First-principles data

[r2SCAN with HSE06 band edges] CdGaAsS [R3m], Si on Ga's site: transition level below conduction band (+1/0) = 0.01 eV
[r2SCAN] Al4GeO8 [No. 12]: bulk modulus = 193 GPa
[r2SCAN+rVV10] KNaIrBr6 [No. 149]: nearest neighbours (Ir–Br) = 2.48 Å, nearest neighbours (Na–Br) = 2.90 Å, nearest neighbours (K–Br) = 3.19 Å
[r2SCAN] iridium (Ir): isotropic shear modulus = 239 GPa, isotropic Young's modulus = 593 GPa, isotropic Poisson's ratio = 0.240, elastic constant C11 = 635 GPa, elastic constant C12 = 252 GPa, elastic constant C13 = 252 GPa; vs expt.: shear modulus 220 GPa (fcc), Young's modulus 520 GPa (polycrystal, annealed), Poisson's ratio 0.26 (fcc, 293 K), C11 600 GPa (fcc, 298 K, adiabatic), C12 242 GPa (fcc, 298 K)
[HSE06] TaNiGe2 [P4/mmm]: volume = 14.5 Å³ per atom
[PBEsol] Sc3IrRh2Ga3 [No. 189]: formation energy = -0.85 eV per atom
[r2SCAN with HSE06 band edges] chalcopyrite GaAlN2, vacant Ga site (VGa), in the growth that favours it most: formation energy with Fermi level in mid gap = 7.30 eV
[r2SCAN] LuAg5F8 [No. 82]: electron mass (in the ab plane) = 0.51 m_e, electron mass (along c) = 0.45 m_e
[r2SCAN] TiPt2Zn2Ga [Pmc21]: states at the Fermi level per eV per atom of its element (Ti 3d) = 0.83, states at the Fermi level per eV per atom of its element (Pt 5d) = 0.14, states at the Fermi level per eV per atom of its element (Zn 3d) = 0.007, states at the Fermi level per eV per atom of its element (Ga 4s) = 0.046, states at the Fermi level per eV per atom of its element (Ga 4p) = 0.23
[r2SCAN+U] BaLaCoRuO6 [No. 2]: shear modulus = 41 GPa, Young's modulus = 112 GPa
[r2SCAN] HfZrRh2Sb2 [No. 160]: electron Frohlich coupling = 0.547, electron polaron binding = 16 meV, electron polaron mass = 1.7 m_e, hole Frohlich coupling = 0.330, hole polaron binding = 9.8 meV, hole polaron mass = 0.61 m_e
[r2SCAN] Ba4SrBi3O12 [No. 229]: states at the Fermi level per eV per atom of its element (Ba 5d) = 0.003, states at the Fermi level per eV per atom of its element (Sr 4d) = 0.076, states at the Fermi level per eV per atom of its element (Bi 6s) = 0.24, states at the Fermi level per eV per atom of its element (Bi 6p) = 0.032, states at the Fermi level per eV per atom of its element (O 2p) = 0.14